Simulation summary

compound  space group  method  remark  result
Ge3Pb11  R3m  r²SCAN  -  unit cell volume (hexagonal axes) 1578 Å³; number of formula units Z 3
Pd2TeSeS2  Pc  LAK  -  cell volume 302.3 Å³; number of formula units Z 2; volume per atom 25.19 Å³
L12 YIn3  -  PET-MAD-S 1.6 (machine-learned potential)  -  cell volume V 98.15 Å³; number of formula units Z 1
Pb4SnSe3Te2  Cm  GFN1-xTB (tight binding)  -  cell volume (Z = 2) 535.1 Å³; volume per atom 26.75 Å³
Li3CuV2O6  C2/m  PBE+U  -  cell volume 227.3 Å³; number of atoms in the cell 24
MoAg2Cu  I4/mmm  LDA  -  conventional cell volume (8 atoms) 116.7 Å³
TaGe2  Fmmm  PBEsol  -  cell volume V 190.5 Å³; number of atoms in the cell 12; volume per atom 15.87 Å³
ordered Hf0.5Ti0.5O2  I-4m2  r²SCAN  -  unit cell volume 152.4 Å³; number of atoms in the cell 12; volume per atom 12.70 Å³
Hg2Al3InSe8  C2  PET-MAD-S 1.6 (machine-learned potential)  -  unit cell volume 750.8 Å³; number of formula units Z 2
Na3AuGa4Si8O24  P2  r²SCAN  -  cell volume (Z = 1) 424.4 Å³
LTT La2NiO4  -  HSE06  -  volume of the unit cell (Z = 4) 380.5 Å³; volume per atom 13.59 Å³
Li2Rh4Sn3  R-3m  r²SCAN  -  cell volume V (hexagonal axes) 441.5 Å³; number of atoms in the cell 27
Mo3B4  Immm  SevenNet-0 (machine-learned potential)  -  volume of the conventional unit cell 138.6 Å³; number of formula units Z 2
Sc4O  Cmce  SevenNet-0 (machine-learned potential)  doubtful: it relaxed to a cell whose proportions differ from the given one's by over 8%  unit-cell volume (Z = 4) 362.7 Å³
CuTlTe2  I-42d  PET-MAD-S 1.6 (machine-learned potential)  -  volume of the conventional unit cell 501.8 Å³; number of atoms in the cell 16; volume per atom 31.36 Å³
W2S3  P2_1/m  GFN1-xTB (tight binding)  -  volume of the unit cell 170.5 Å³; number of formula units Z 2
Cs2Ge2Br3Cl3  P1  r²SCAN  -  volume of the conventional unit cell 376.6 Å³; number of formula units Z 1; volume per atom 37.66 Å³
YNiO3 (yttrium nickelate)  Pm-3m  PBE+U  -  volume of the unit cell (Z = 1) 54.10 Å³; volume per atom 10.82 Å³
LiLa2CuO2S2  P-4m2  HSE12s  -  cell volume V (Z = 1) 136.9 Å³
rock-salt MgSe  Fm-3m  HSE06  -  cell volume (8 atoms) 163.2 Å³
Ga3BN2As2  Cm  HSE06  -  cell volume (16 atoms) 233.1 Å³
Cs2LiAgBr4  P4mm  PBEsol  -  cell volume 266.8 Å³; number of formula units Z 1
FeSi (iron monosilicide)  Fm-3m  RPBE  not the ground state  conventional cell volume 107.6 Å³; number of atoms in the cell 8
ZrS2 (zirconium disulphide)  Cmc2_1  rVV10  -  unit cell volume 280.3 Å³; number of atoms in the cell 12
TaAl3  Imm2  SevenNet-l3i5 (machine-learned potential)  -  cell volume (Z = 2) 131.4 Å³
CoRu2S6  P-3  r2SCAN+rVV10  -  conventional cell volume (Z = 8) 1045 Å³; volume per atom 14.52 Å³
ScTaTcIr  F-43m  r²SCAN  -  cell volume V (Z = 4) 258.2 Å³; volume per atom 16.14 Å³
cubic antiperovskite Sr3GeO  Pm-3m  r²SCAN  -  cell volume (Z = 1) 128.4 Å³; volume per atom 25.67 Å³
Pd2NiSn  P4/mmm  PBEsol  -  unit-cell volume 58.74 Å³; number of formula units Z 1
AlNbO4 (aluminum orthoniobate)  Fd-3m  PET-MAD-S 1.6 (machine-learned potential)  -  unit cell volume (48 atoms) 586.0 Å³; volume per atom 12.21 Å³
YLaTa2O8  C2  PBE  -  cell volume V 319.4 Å³; number of atoms in the cell 24
Pt3In3Sn2  Pmm2  PBE  doubtful: the k-mesh, or the interpolation on it, may be too coarse  unit cell volume (Z = 1) 185.0 Å³; volume per atom 23.12 Å³